First-principles data

Task: estimate the DFT-r2SCAN result for BaPd5In2 in Immm.
Answer: field gradient Vzz (Ba) -3.39 ×10²¹ V/m², field gradient's asymmetry (Ba) 0.14, quadrupole coupling size (Ba) 19.3 MHz, highest NQR line (Ba) 9.69 MHz, field gradient Vzz (In) 7.88 ×10²¹ V/m² and field gradient's asymmetry (In) 0.39

Q: What does DFT-r2SCAN give for GdY2PdPt2In3 in Amm2?
A: The field gradient Vzz (Pd) is 4.54 ×10²¹ V/m², the field gradient's asymmetry (Pd) is 0.23, the quadrupole coupling size (Pd) is 72.4 MHz and the highest NQR line (Pd) is 21.5 MHz.

Task: estimate the DFT-r2SCAN result for BaCu2BSe4 in I-42m, #121.
Answer: field gradient Vzz (Ba) 1.69 ×10²¹ V/m², field gradient's asymmetry (Ba) 0.00, quadrupole coupling size (Ba) 9.65 MHz, highest NQR line (Ba) 4.82 MHz, field gradient Vzz (Cu) 0.68 ×10²¹ V/m² and field gradient's asymmetry (Cu) 0.00

Q: What does DFT-r2SCAN give for Ti8PdAu3 in P4/mmm, #123?
A: The field gradient Vzz (Pd) is -6.63 ×10²¹ V/m², the field gradient's asymmetry (Pd) is 0.00, the quadrupole coupling size (Pd) is 106 MHz and the highest NQR line (Pd) is 31.7 MHz.

Task: estimate the DFT-r2SCAN result for Mg2AgGa3 in Fmmm, #69.
Answer: field gradient Vzz (Ag) 7.89 ×10²¹ V/m² and field gradient's asymmetry (Ag) 0.07

Task: estimate the r2SCAN+rVV10 result for In2Te3 in Imm2.
Answer: field gradient Vzz (In) -7.09 ×10²¹ V/m², field gradient's asymmetry (In) 0.17, quadrupole coupling size (In) 132 MHz and highest NQR line (In) 22.0 MHz

Task: estimate the DFT-r2SCAN result for Ag3TiF8 in C222.
Answer: field gradient Vzz (Ti) 3.45 ×10²¹ V/m², field gradient's asymmetry (Ti) 0.45, quadrupole coupling size (Ti) 20.6 MHz and highest NQR line (Ti) 4.33 MHz

Q: What does r2SCAN+rVV10 give for C14H18N2O3S in P-1?
A: The field gradient Vzz (S) is -20.7 ×10²¹ V/m², the field gradient's asymmetry (S) is 0.94, the quadrupole coupling size (S) is 34.7 MHz and the highest NQR line (S) is 19.7 MHz.

Q: What does DFT-r2SCAN give for Pd6CuAl in P4/mmm?
A: The field gradient Vzz (Cu) is 0.07 ×10²¹ V/m², the field gradient's asymmetry (Cu) is 0.00, the quadrupole coupling size (Cu) is 0.374 MHz, the highest NQR line (Cu) is 0.187 MHz and the field gradient Vzz (Al) is -0.04 ×10²¹ V/m².

Q: What does DFT-r2SCAN give for PuCo2Si2 in I4/mmm, #139?
A: The field gradient Vzz (Co) is -4.28 ×10²¹ V/m², the field gradient's asymmetry (Co) is 0.00, the quadrupole coupling size (Co) is 43.5 MHz, the highest NQR line (Co) is 9.31 MHz, the field gradient Vzz (Si) is 2.44 ×10²¹ V/m² and the field gradient's asymmetry (Si) is 0.00.

Task: estimate the DFT-r2SCAN result for Ti2FeCoIr2In2 in P-4m2, #115.
Answer: field gradient Vzz (Co) 0.54 ×10²¹ V/m², quadrupole coupling size (Co) 5.43 MHz, highest NQR line (Co) 1.16 MHz, field gradient Vzz (In) 1.13 ×10²¹ V/m² and field gradient's asymmetry (In) 0.49

Q: What does DFT-r2SCAN give for YPd4Sn3 in Pm, #6?
A: The field gradient Vzz (Y) is -5.03 ×10²¹ V/m² and the field gradient's asymmetry (Y) is 0.95.

Q: What does DFT-r2SCAN give for CaCoIr2Ga4 in R-3m?
A: The field gradient Vzz (Ca) is -0.38 ×10²¹ V/m², the quadrupole coupling size (Ca) is 0.373 MHz, the highest NQR line (Ca) is 0.080 MHz, the field gradient Vzz (Co) is 0.46 ×10²¹ V/m² and the field gradient's asymmetry (Co) is 0.68.

Task: estimate the r2SCAN+U result for VSb3(PO4)6 in P1, #1.
Answer: field gradient Vzz (V) 7.94 ×10²¹ V/m², field gradient's asymmetry (V) 0.48, quadrupole coupling size (V) 9.98 MHz and highest NQR line (V) 2.09 MHz

Task: estimate the DFT-r2SCAN result for Ag4Zn3Al in P4/mmm, #123.
Answer: field gradient Vzz (Al) -0.13 ×10²¹ V/m², field gradient's asymmetry (Al) 0.00, quadrupole coupling size (Al) 0.472 MHz and highest NQR line (Al) 0.141 MHz

Q: What does DFT-r2SCAN give for LaTaN3 in C2/m?
A: The field gradient Vzz (La) is 19.9 ×10²¹ V/m², the field gradient's asymmetry (La) is 0.64, the quadrupole coupling size (La) is 99.1 MHz, the highest NQR line (La) is 20.3 MHz, the field gradient Vzz (Ta) is -6.56 ×10²¹ V/m² and the field gradient's asymmetry (Ta) is 0.98.

Q: What does DFT-r2SCAN give for Rb3IF8 in P63mc, #186?
A: The field gradient Vzz (Rb) is -3.85 ×10²¹ V/m², the field gradient's asymmetry (Rb) is 0.03, the quadrupole coupling size (Rb) is 12.4 MHz, the highest NQR line (Rb) is 6.21 MHz, the field gradient Vzz (I) is -6.87 ×10²¹ V/m² and the field gradient's asymmetry (I) is 0.00.

Q: What does DFT-r2SCAN give for Ta4Rh5 in I4/mmm, #139?
A: The field gradient Vzz (Ta) is 3.39 ×10²¹ V/m², the field gradient's asymmetry (Ta) is 0.11, the quadrupole coupling size (Ta) is 260 MHz and the highest NQR line (Ta) is 55.6 MHz.

Q: What does r2SCAN+U give for FeVAsO6 in P42nm?
A: The field gradient Vzz (Fe) is -1.81 ×10²¹ V/m², the field gradient's asymmetry (Fe) is 0.94, the field gradient Vzz (V) is 8.91 ×10²¹ V/m², the field gradient's asymmetry (V) is 0.18, the quadrupole coupling size (V) is 11.2 MHz and the highest NQR line (V) is 2.39 MHz.

Task: estimate the DFT-r2SCAN result for Cs2Th(PO4)2 in I41/amd, #141.
Answer: field gradient Vzz (Cs) 18.5 ×10²¹ V/m², field gradient's asymmetry (Cs) 0.85, quadrupole coupling size (Cs) 1.53 MHz, highest NQR line (Cs) 0.303 MHz, field gradient Vzz (Th) -3.48 ×10²¹ V/m² and field gradient's asymmetry (Th) 0.00

Task: estimate the DFT-r2SCAN result for Sr3Pd7Sb2 in P2/m, #10.
Answer: field gradient Vzz (Sb) -11.5 ×10²¹ V/m², field gradient's asymmetry (Sb) 0.90, quadrupole coupling size (Sb) 151 MHz and highest NQR line (Sb) 40.7 MHz

Task: estimate the r2SCAN+U result for sidorenkite (Na3Mn(CO3)(PO4)).
Answer: field gradient Vzz (Mn) 2.85 ×10²¹ V/m², field gradient's asymmetry (Mn) 0.15, quadrupole coupling size (Mn) 22.7 MHz, highest NQR line (Mn) 6.78 MHz, field gradient Vzz (C) 3.09 ×10²¹ V/m² and field gradient's asymmetry (C) 0.03

Q: What does DFT-r2SCAN give for SrNiRh in Imma, #74?
A: The field gradient Vzz (Sr) is -0.78 ×10²¹ V/m², the field gradient's asymmetry (Sr) is 0.90, the quadrupole coupling size (Sr) is 5.73 MHz, the highest NQR line (Sr) is 0.889 MHz, the field gradient Vzz (Ni) is 0.60 ×10²¹ V/m² and the field gradient's asymmetry (Ni) is 0.91.

Q: What does DFT-r2SCAN give for HfZr2Ni4Bi2Sb2 in I-42m, #121?
A: The field gradient Vzz (Hf) is -3.83 ×10²¹ V/m², the field gradient's asymmetry (Hf) is 0.00, the quadrupole coupling size (Hf) is 312 MHz, the highest NQR line (Hf) is 66.9 MHz, the field gradient Vzz (Zr) is 0.69 ×10²¹ V/m² and the field gradient's asymmetry (Zr) is 0.00.